At the r²SCAN+U level, LiV2O3(PO4) (P21) shows a theoretical E_g of 1.07 eV.

At the r2SCAN level, Y4SnGe2 (I-42d) shows a reflectance trough wavelength of 450 nm and a reflectivity at the dip wavelength of 38 %.

According to r2SCAN, HfTi2Pd2 (I4/mmm) has a net spin moment of 0.06 Bohr magnetons per atom.

At the r2SCAN level, RBBF (R32) shows an energy above hull (E_hull) of 0.0 meV per atom, an E_coh of 5.80 eV atom⁻¹ and a density of 2.96 g/cc.

According to r2SCAN, HfTiMoPt (F-43m) has a formation energy from the elements of -0.66 eV atom⁻¹.

At the r2SCAN level, Ti4Rh3Ir (P4/mmm) shows a volume of 14.8 Å3/atom.

At the r²SCAN+rVV10 level, Pb2TeBrCl (C2/m) shows a mean interatomic distance between bromine and its 3 nearest neighbouring atoms of 3.050 Å and a mean interatomic distance between chlorine and its 3 nearest neighbouring atoms of 2.922 Å.

According to r2SCAN, Li on Ga2AsP(001) has an interfacial energy of -2.69 J/m².

At the r2SCAN level, RbK2PdF6 (P21/c) shows a μ_0M of 0.064 T.

According to r2SCAN, YCuGa2 (Cmcm) has a plasma frequency of 5.43 eV, a root-mean-square Fermi velocity of 6.83 ×10⁵ m/s, a ρ_0λ product of 12.0 ×10⁻¹⁶ Ω m², a min. plasma freq. of 4.78 eV, a maximum plasma frequency of 5.77 eV and a ρ_0λ along the best axis of 10.4 ×10⁻¹⁶ Ω m².

At the r²SCAN and r²SCAN+rVV10 level, AuBS2 (C2/c) shows a static dielectric constant κ of 6.2.

At the r²SCAN+rVV10 with HSE06 band edges level, the AlInAs2(100) (P-4m2) [zincblende (110)]/SiC(100) (F-43m) heterojunction shows a VBM of AlInAs2 relative to SiC of 0.81 eV and a CBM of AlInAs2 relative to SiC of -0.02 eV.

According to r2SCAN, MnRuAl2 (P4/mmm) has a C11 of 260 GPa, a C12 of 102 GPa, a C13 of 93.2 GPa, a C33 of 254 GPa, a C44 of 123 GPa and a C66 of 147 GPa.

At the r²SCAN+rVV10 level, Pmmn RuB2(100) on Fm-3m TiC(100) shows a separation work of 3.32 J/m², a minimum distance across the interface d_min of 1.61 Å and a work function difference (RuB2 minus TiC) of 0.576 eV.

At the r²SCAN+rVV10 level, R-3m Ti5Al2C3(0001) on P63/mmc Ru(10-10), fit 3 shows a separation work of 5.44 J/m², a minimum distance across the interface d_min of 2.49 Å and a work function difference (Ti5Al2C3 minus Ru) of -0.225 eV.

According to HSE06, Np2Rh2In (P4/mbm) has a theoretical E_g of 0.00 eV.

At the r2SCAN level, Ti3FeN (Cmcm) shows a N(E_F) of 0.46 per eV per atom.

At the r2SCAN level, Ag5Pd (R32) (remark: without LO-TO splitting) shows a highest phonon wavenumber at q = 0 (without LO–TO splitting) of 174 1/cm.

At the r²SCAN+rVV10, from the optical spectrum level, Sc2RhIn (Fm-3m) shows a Drude plasma frequency of 4.91 eV.

At the r2SCAN level, CrPt4Cu3 (I4/mmm) shows an unsigned on-site spin magnetic moment (Cr, w/ SOC) of 2.90 μB and a total spin magnetic moment with spin-orbit coupling of 3.14 μB per formula unit.

At the r2SCAN level, Y4MgNi (F-43m) shows an electron occupation of the 4d subshell per yttrium atom of 2.2, an E_F-referenced center of mass of the occupied Y 4d partial DOS of -1.24 eV, an electron occupation of the 3d subshell per nickel atom of 8.9 and an E_F-referenced center of mass of the occupied Ni 3d partial DOS of -2.04 eV.

At the r2SCAN level, TiTa6Nb2 (P-3m1) shows a C11 of 249 GPa, a C12 of 159 GPa, a C13 of 147 GPa, a C33 of 263 GPa, a C44 of 52.3 GPa and a C14 of -5.1 GPa.

At the r²SCAN+rVV10 level, Rb2PbThSe4 (P2/m) shows an electron occupation of the 4p subshell per rubidium atom of 6.0, a VBM-referenced center of mass of the occupied Rb 4p partial DOS of -10.77 eV, an electron occupation of the 6s subshell per lead atom of 2.0, a VBM-referenced center of mass of the occupied Pb 6s partial DOS of -6.67 eV, an electron occupation of the 6p subshell per lead atom of 1.6 and an electron occupation of the 6d subshell per thorium atom of 2.2.

At the r²SCAN+SOC level, C5H4Cl2Cu3N3 (P21/m) (remark: The undoped crystal's own electrons and holes change the coefficient by 10 μV/K or more up to 10¹⁸ per cm³ at 600 K and up to 10²⁰ at 900 K, and the second set's often at heavier doping and lower temperature too. Those values, of which some even have their sign reversed, hang on the gap, and on giving electrons and holes the same relaxation time. r2SCAN usually makes a gap too narrow. HSE06 gives these bands a gap of 2.11 eV; The holes are so heavy that they may hop rather than move in bands, which the calculation assumes) shows a σ/τ at zero doping and T = 600 K of 0.0016 ×10¹⁸ per Ω m s and a σ/τ at zero doping and T = 900 K of 0.038 ×10¹⁸ per Ω m s.